Computed values

PSiTc in Cmc2₁, #36; PET-OMAD, quasi-harmonic to first order, at constant pressure (on a structure that the potential relaxed and DFT didn't); constant-pressure heat capacity at 300 K from a machine-learning potential: 62.1 J/(mol K)